First-principles data

Q: What does r²SCAN give for In₆PAs₅ (space group C222)?
A: The volume of the unit cell (Z = 2) is 672.4 Å³.

Q: What does r²SCAN give for Co₄Ag₃ (space group I4/mmm) (remark: doubtful: it relaxed to a cell whose proportions differ from the given one's by over 8%)?
A: The volume of the unit cell is 193.8 Å³, the number of formula units Z is 2 and the volume per atom is 13.84 Å³.

Task: estimate the r²SCAN result for Ni₂RhSb₆ (space group P3̄1m).
Answer: unit cell volume (Z = 1) 193.8 Å³ and volume per atom 21.53 Å³

Task: estimate the r2SCAN+U+rVV10 result for RbCuCoCl₅ (space group P1).
Answer: volume of the unit cell 397.4 Å³, number of atoms in the cell 16 and volume per atom 24.84 Å³

Q: What does r²SCAN give for CdPdO₃ (space group R3̄)?
A: The unit-cell volume (hexagonal axes, Z = 6) is 365.7 Å³ and the volume per atom is 12.19 Å³.

Task: estimate the HSE06+D3 result for ZnTe (space group F-43m).
Answer: unit-cell volume 220.8 Å³ and number of formula units Z 4

Task: estimate the GGA-PBEsol result for In₂CuSn (space group Pm).
Answer: volume of the conventional unit cell 86.24 Å³, number of atoms in the cell 4 and volume per atom 21.56 Å³

Task: estimate the HSE result for Cd4ZnS5 (space group R3m).
Answer: cell volume V (hexagonal axes) 731.1 Å³ and number of atoms in the cell 30

Q: What does r²SCAN give for YSc2InN4 (space group R-3m)?
A: The cell volume V (hexagonal axes, Z = 3) is 301.3 Å³.

Task: estimate the PET-MAD-S 1.6 (machine-learned potential) result for InAlPAs (space group P3m1).
Answer: volume of the unit cell (8 atoms) 194.3 Å³

Task: estimate the r2SCAN+rVV10 result for Cs₅Bi₂At (space group I4/mcm).
Answer: unit-cell volume (32 atoms) 1684 Å³

Task: estimate the r²SCAN result for ordered Ge₀.₂₅Si₀.₇₅ (space group P4̄m2).
Answer: volume of the conventional unit cell (4 atoms) 82.88 Å³

Q: What does r²SCAN give for Ni₂GeSi₃ (space group R3m)?
A: The unit cell volume (hexagonal axes) is 244.4 Å³, the number of formula units Z is 3 and the volume per atom is 13.58 Å³.

Task: estimate the r2SCAN+rVV10 result for BaLa₃Ga₄ (space group Pmmn).
Answer: unit cell volume (16 atoms) 484.0 Å³ and volume per atom 30.25 Å³

Q: What does SevenNet-l3i5 (machine-learned potential) give for Cu2CdSe4 (space group I41/a) (remark: doubtful: it relaxed to a cell whose proportions differ from the given one's by over 8%)?
A: The cell volume is 615.8 Å³ and the number of atoms in the cell is 28.

Task: estimate the r²SCAN result for SrAu₂Zn₃ (space group P6/mmm).
Answer: cell volume V 116.6 Å³ and number of formula units Z 1

Task: estimate the Stillinger-Weber (force field) result for ordered CdS₀.₆₂₅Se₀.₃₇₅ (space group P3m1).
Answer: cell volume 414.0 Å³ and number of atoms in the cell 16

Q: What does r²SCAN give for Ac₂MgThO₆ (space group P4/mmm)?
A: The unit cell volume is 156.2 Å³ and the number of formula units Z is 1.

Q: What does r²SCAN give for Ba₂ZrSnO₆ (space group P4/mmm)?
A: The conventional cell volume (Z = 1) is 144.9 Å³.

Task: estimate the GGA-PBE result for Pb₂SbTaO₆ (space group Amm2).
Answer: unit cell volume (20 atoms) 375.5 Å³

Q: What does r²SCAN give for SrNiH₃ (space group Pm3̄m)?
A: The volume of the conventional unit cell is 48.85 Å³ and the number of formula units Z is 1.

Task: estimate the r²SCAN result for Th2GeON (space group I-4m2).
Answer: unit-cell volume (10 atoms) 204.8 Å³ and volume per atom 20.48 Å³

Q: What does r²SCAN give for Ni₂Pt₃Zn (space group P4/mmm)?
A: The cell volume V is 80.88 Å³ and the number of formula units Z is 1.

Q: What does HSE give for VWPt₂ (space group C2/m)?
A: The conventional cell volume (8 atoms) is 116.2 Å³ and the volume per atom is 14.52 Å³.